r2SCAN meta-GGA gives AgCuCdSiSe4 (space group I-4) a unit-cell volume (16 atoms) of 382.6 Å³ and a volume per atom of 23.91 Å³.
GGA-PBEsol gives NbTaIr6 (space group P-6m2) a unit cell volume of 117.2 Å³ and a number of atoms in the cell of 8.
r2SCAN meta-GGA predicts that NaSeF5 (space group Pnma) has a cell volume (Z = 4) of 408.5 Å³.
r²SCAN+rVV10 gives Cm2SBr4 (space group C2/c) a unit-cell volume (28 atoms) of 759.9 Å³ and a volume per atom of 27.14 Å³.
MACE-MPA-0 (machine-learned potential) predicts that Mn2IrN (space group P-6m2) has a cell volume V (4 atoms) of 42.25 Å³.
GGA-PBEsol predicts that Mg2SSe (space group P3m1) has a volume of the conventional unit cell (4 atoms) of 97.05 Å³.
GGA-PBEsol gives Nb5Fe (space group P4/mmm) a cell volume V (6 atoms) of 97.83 Å³.
DFT-LDA gives CsRbW4N12 (space group F-43m) a volume of the unit cell of 1170 Å³, a number of atoms in the cell of 72 and a volume per atom of 16.25 Å³.